| compound | theory | remark | result |
|---|---|---|---|
| Mo2B(001) on a TiAl(001) substrate | r²SCAN+rVV10 | - | work of separation W_sep 5.93 J m⁻²; shortest nearest-neighbour distance across the interface 2.42 Å; CPD 0.47 eV |
| Pd(111) on Al-ended Ti2AlN(0001) (211 MAX structure) | r²SCAN+rVV10 | this method failed its lab check | work of separation W_sep 4.67 J m⁻²; work of adhesion (lesser of the work of separation and twice the metal surface energy) 3.78 J m⁻²; contact angle (CA) 0 ° |
| TiN(100) on a CuGaS2(110) substrate | r²SCAN+rVV10 | this method failed a lab check: work of separation | work of separation W_sep 0.829 J m⁻² |
| Fm-3m BaF2(110) on R3c Ag3AsS3(11-20) | r²SCAN+rVV10 | - | work of separation W_sep 0.389 J m⁻²; shortest nearest-neighbour distance across the interface 2.33 Å; interface dipole Δ -1.36 eV |
| YScO3(100) on a Ga2AsP(112) [zincblende (110)] substrate | r²SCAN+rVV10 | - | work of separation W_sep 1.37 J m⁻²; shortest nearest-neighbour distance across the interface 1.92 Å; interface dipole Δ -1.34 eV |
| Pmmn Cu3Al(001) on R-3m Bi2Te2S(0001) | r²SCAN+rVV10 | this method failed a lab check: work of separation | work of separation W_sep 0.69 J m⁻² |
| Fm-3m Cu(111) on R-3m Bi2Te2Se(0001) | r²SCAN+rVV10 | this method failed a lab check: work of separation | work of separation W_sep 1.00 J m⁻² |
| Fm-3m Ca(100) on Pmc21 AlInN2(100) [wurtzite (11-20)] | r²SCAN+rVV10 | this method failed a lab check: work of separation | work of separation W_sep 2.78 J m⁻² |
| AlB2-type YSi2(10-11) on a ThSe(100) substrate | r²SCAN+rVV10 | - | work of separation W_sep 1.22 J m⁻²; shortest nearest-neighbour distance across the interface 2.93 Å; CPD 1.46 eV |
| LaRh2(110) on a Th3Sb4(110) substrate | r²SCAN+rVV10 | this method failed a lab check: work of separation | work of separation W_sep 3.18 J m⁻² |
| W(110)/Ni2Si(101) (Co2Si type) | r²SCAN+rVV10 | - | work of separation W_sep 4.92 J m⁻²; work of adhesion (lesser of the work of separation and twice the metal surface energy) 4.92 J m⁻²; contact angle (CA) 75 °; interfacial separation 2.01 Å |
| Ba2ZrO4(001) on a TaRuSb(110) substrate | r²SCAN+rVV10 | - | work of separation W_sep 1.54 J m⁻²; shortest nearest-neighbour distance across the interface 1.87 Å; interface dipole Δ -4.27 eV |